rhombohedral As2 Be1 Ge1 in R3m, #160 was studied in PET-MAD-S 1.6 (machine-learned potential), where its unit cell volume (hexagonal axes) equals 239.7 Å³ and its number of formula units Z equals 3. tetragonal Cu1 Pd3 Zn2 in P4/mmm, #123 was studied in MACE-MPA-0 (machine-learned potential), where its unit cell volume equals 85.00 Å³ and its number of atoms in the cell equals 6.